Simulation summary

Calculations on Zn2SiO4-IV with HSE06, of the electrons alone, at long wavelengths yield a birefringence of 0.025 and an index of refraction (n) of 1.739. Experiment gives Zn2SiO4 (willemite, R-3) a size of the birefringence of 0.03 (at 589 nm) and a refractive index of 1.69 (at 589 nm, single value listed). With r2SCAN, of the electrons alone, at long wavelengths, we obtain for AlSiCN (P3m1) a birefringence of 0.005 and an index of refraction (n) of 2.314. With r2SCANh, of the electrons alone, at long wavelengths, we obtain for CaSn(BO3)2 (R-3) a birefringence of 0.112 and an index of refraction (n) of 1.731. In experiments on it, the size of the birefringence is 0.118 (nordenskioldine) and the refractive index is 1.66 (nordenskiöldine, at 589 nm, along c). Calculations on paraelectric NbLiO3 with HSE06, of the electrons alone, at long wavelengths yield a birefringence of 0.095 and an index of refraction (n) of 2.277. Experimentally, NbLiO3 (R3c) has a size of the birefringence of 0.086 (single crystal, at 633 nm) and a refractive index of 2.286 (single crystal, n0).